{"compound": "a-MgSiO3 on top of GaN", "method": "r²SCAN with hybrid band edges", "remark": "a learned potential made the glass; this method failed a lab check: barrier for electrons", "conduction band offset (MgSiO3 minus GaN) [eV]": 2.912}